DFT results

formula, symmetry, functional, result
LiCuF₆, "C2/c, #15", HSE06, calculated smallest direct gap 2.37 eV; calculated energy gap including spin-orbit interaction 2.26 eV
BiTiSbO6, P312, HSE06, calculated smallest direct gap 3.13 eV; calculated energy gap including spin-orbit interaction 2.91 eV; calculated spin-orbit-corrected direct band-gap energy 2.92 eV
CaAc2H8, Immm, HSE06, calculated smallest direct gap 3.47 eV; calculated energy gap including spin-orbit interaction 2.39 eV; calculated spin-orbit-corrected direct band-gap energy 3.47 eV
C10H8AgCuN5O8, P-1, HSE06, calculated smallest direct gap 3.02 eV